LDA predicts that B5P2AsSb2 (space group No. 1) (P1 order with 44% unlike pairs) (remark: doubtful: it includes the strain energy of another functional's geometry) has a relative energy vs. C2 ordering of 7.801 meV/atom.